We ran r2SCAN+rVV10, without spin-orbit coupling, averaged at 300 K, over all directions on Zn2Be8Se7S3 (P1) and found that its avg. mh* is 1.02 m0.